- SnV3 (Pm-3n): r²SCAN V 3d projected DOS at the Fermi level (states/eV per V atom) 0.20, Sn 5s projected DOS at the Fermi level (states/eV per Sn atom) 0.003, Sn 5p projected DOS at the Fermi level (states/eV per Sn atom) 0.040
- CuSn2Sb3 (Cc): r²SCAN+rVV10 Cu 3d projected DOS at the Fermi level (states/eV per Cu atom) 0.026, Sn 5s projected DOS at the Fermi level (states/eV per Sn atom) 0.019, Sn 5p projected DOS at the Fermi level (states/eV per Sn atom) 0.020, Sb 5s projected DOS at the Fermi level (states/eV per Sb atom) 0.008, Sb 5p projected DOS at the Fermi level (states/eV per Sb atom) 0.058
- Cu3Sr3Zn8 (Immm): r²SCAN Sr 4d projected DOS at the Fermi level (states/eV per Sr atom) 0.67, Cu 3d projected DOS at the Fermi level (states/eV per Cu atom) 0.074, Zn 3d projected DOS at the Fermi level (states/eV per Zn atom) 0.007
- Al2Au2Sc (I4/mmm): r²SCAN Sc 3d projected DOS at the Fermi level (states/eV per Sc atom) 1.02, Au 5d projected DOS at the Fermi level (states/eV per Au atom) 0.11, Al 3p projected DOS at the Fermi level (states/eV per Al atom) 0.52
- CaNi6Sb4 (P-6m2): r²SCAN Ca 3d projected DOS at the Fermi level (states/eV per Ca atom) 0.24, Ni 3d projected DOS at the Fermi level (states/eV per Ni atom) 0.51, Sb 5s projected DOS at the Fermi level (states/eV per Sb atom) 0.042, Sb 5p projected DOS at the Fermi level (states/eV per Sb atom) 0.31
- BiInTi (Fddd): r²SCAN Ti 3d projected DOS at the Fermi level (states/eV per Ti atom) 1.26, In 5s projected DOS at the Fermi level (states/eV per In atom) 0.038, In 5p projected DOS at the Fermi level (states/eV per In atom) 0.25, Bi 6s projected DOS at the Fermi level (states/eV per Bi atom) 0.024, Bi 6p projected DOS at the Fermi level (states/eV per Bi atom) 0.35
- Au2TiSn (P4/mmm): r²SCAN Au 5d projected DOS at the Fermi level (states/eV per Au atom) 0.11, Ti 3d projected DOS at the Fermi level (states/eV per Ti atom) 1.28, Sn 5s projected DOS at the Fermi level (states/eV per Sn atom) 0.020, Sn 5p projected DOS at the Fermi level (states/eV per Sn atom) 0.14
- BiSb2Y3 (Immm): r²SCAN+rVV10 Y 4d projected DOS at the Fermi level (states/eV per Y atom) 0.14, Bi 6s projected DOS at the Fermi level (states/eV per Bi atom) 0.00, Bi 6p projected DOS at the Fermi level (states/eV per Bi atom) 0.094, Sb 5s projected DOS at the Fermi level (states/eV per Sb atom) 0.00, Sb 5p projected DOS at the Fermi level (states/eV per Sb atom) 0.079
- Au2CaScSi2 (P-6m2): r²SCAN Ca 3d projected DOS at the Fermi level (states/eV per Ca atom) 0.40, Sc 3d projected DOS at the Fermi level (states/eV per Sc atom) 0.74, Au 5d projected DOS at the Fermi level (states/eV per Au atom) 0.065, Si 3p projected DOS at the Fermi level (states/eV per Si atom) 0.33
- LaMg6Y2 (P6/mmm): r²SCAN La 5d projected DOS at the Fermi level (states/eV per La atom) 1.17, La 4f projected DOS at the Fermi level (states/eV per La atom) 0.11, Y 4d projected DOS at the Fermi level (states/eV per Y atom) 1.40
- AsBa2Rh4Sb3 (P-4m2): r²SCAN Ba 5d projected DOS at the Fermi level (states/eV per Ba atom) 0.42, Rh 4d projected DOS at the Fermi level (states/eV per Rh atom) 0.61, Sb 5s projected DOS at the Fermi level (states/eV per Sb atom) 0.032, Sb 5p projected DOS at the Fermi level (states/eV per Sb atom) 0.44, As 4s projected DOS at the Fermi level (states/eV per As atom) 0.047, As 4p projected DOS at the Fermi level (states/eV per As atom) 0.27
- Ca6Ga5 (Immm): r²SCAN Ca 3d projected DOS at the Fermi level (states/eV per Ca atom) 0.37, Ga 4s projected DOS at the Fermi level (states/eV per Ga atom) 0.046, Ga 4p projected DOS at the Fermi level (states/eV per Ga atom) 0.76
- AuPd2Sc (Pmmn): r²SCAN Sc 3d projected DOS at the Fermi level (states/eV per Sc atom) 0.55, Pd 4d projected DOS at the Fermi level (states/eV per Pd atom) 0.15, Au 5d projected DOS at the Fermi level (states/eV per Au atom) 0.089
- GaZn16Zr2 (R3m): r²SCAN Zr 4d projected DOS at the Fermi level (states/eV per Zr atom) 0.98, Zn 3d projected DOS at the Fermi level (states/eV per Zn atom) 0.006, Ga 4s projected DOS at the Fermi level (states/eV per Ga atom) 0.035, Ga 4p projected DOS at the Fermi level (states/eV per Ga atom) 0.16
- B4Nb2Ta (Immm): r²SCAN Ta 5d projected DOS at the Fermi level (states/eV per Ta atom) 0.47, Nb 4d projected DOS at the Fermi level (states/eV per Nb atom) 0.54, B 2p projected DOS at the Fermi level (states/eV per B atom) 0.067
- NiRh5S8 (F-43m): r²SCAN Ni 3d projected DOS at the Fermi level (states/eV per Ni atom) 0.89, Rh 4d projected DOS at the Fermi level (states/eV per Rh atom) 0.84, S 3p projected DOS at the Fermi level (states/eV per S atom) 0.44
- As2HfTe2Zr (Imm2): r²SCAN Hf 5d projected DOS at the Fermi level (states/eV per Hf atom) 0.13, Zr 4d projected DOS at the Fermi level (states/eV per Zr atom) 0.15, As 4s projected DOS at the Fermi level (states/eV per As atom) 0.001, As 4p projected DOS at the Fermi level (states/eV per As atom) 0.096, Te 5s projected DOS at the Fermi level (states/eV per Te atom) 0.002, Te 5p projected DOS at the Fermi level (states/eV per Te atom) 0.12
- HfV6Ga6 (Immm): r²SCAN Hf 5d projected DOS at the Fermi level (states/eV per Hf atom) 0.53, V 3d projected DOS at the Fermi level (states/eV per V atom) 0.80, Ga 4s projected DOS at the Fermi level (states/eV per Ga atom) 0.021, Ga 4p projected DOS at the Fermi level (states/eV per Ga atom) 0.23
- Ge3Ta4V (I4/mcm): r²SCAN Ta 5d projected DOS at the Fermi level (states/eV per Ta atom) 0.47, V 3d projected DOS at the Fermi level (states/eV per V atom) 0.46, Ge 4s projected DOS at the Fermi level (states/eV per Ge atom) 0.008, Ge 4p projected DOS at the Fermi level (states/eV per Ge atom) 0.084
- Mg9Pd2Y3 (Immm): r²SCAN Y 4d projected DOS at the Fermi level (states/eV per Y atom) 1.85, Pd 4d projected DOS at the Fermi level (states/eV per Pd atom) 0.17
- AsBiCuSr (P4/nmm): r²SCAN+rVV10 Sr 4d projected DOS at the Fermi level (states/eV per Sr atom) 0.30, Cu 3d projected DOS at the Fermi level (states/eV per Cu atom) 0.29, Bi 6s projected DOS at the Fermi level (states/eV per Bi atom) 0.040, Bi 6p projected DOS at the Fermi level (states/eV per Bi atom) 0.50, As 4s projected DOS at the Fermi level (states/eV per As atom) 0.019, As 4p projected DOS at the Fermi level (states/eV per As atom) 0.76
- AgCa12Sr3 (P4/mmm): r²SCAN Sr 4d projected DOS at the Fermi level (states/eV per Sr atom) 1.16, Ca 3d projected DOS at the Fermi level (states/eV per Ca atom) 0.81, Ag 4d projected DOS at the Fermi level (states/eV per Ag atom) 0.029
- TiV14W (Cmmm): r²SCAN Ti 3d projected DOS at the Fermi level (states/eV per Ti atom) 1.00, V 3d projected DOS at the Fermi level (states/eV per V atom) 1.25, W 5d projected DOS at the Fermi level (states/eV per W atom) 0.47
- Ba3In2PaO9 (P-3m1): r²SCAN Ba 5d projected DOS at the Fermi level (states/eV per Ba atom) 0.014, In 5s projected DOS at the Fermi level (states/eV per In atom) 0.002, In 5p projected DOS at the Fermi level (states/eV per In atom) 0.011, Pa 6d projected DOS at the Fermi level (states/eV per Pa atom) 0.008, Pa 5f projected DOS at the Fermi level (states/eV per Pa atom) 0.16, O 2p projected DOS at the Fermi level (states/eV per O atom) 0.49